First-principles data

1. PtInPb in P4/nmm, tetragonal, at the lattice parameters of PtAlIn: HSE12+SOC density of states within about 0.2 eV of the Fermi energy 0.239 states/eV per atom
2. C4H4BrCsN2O3 in P2_1/c, monoclinic: r2SCAN+rVV10 bulk-to-shear modulus ratio 1.87, longitudinal elastic wave velocity (vl) 3.07 km/s, transverse sound velocity 1.72 km/s, average elastic wave velocity vm 1.91 km/s, Debye temperature θD 238 K, minimum lattice thermal conductivity κ_min 0.63 W/(m K)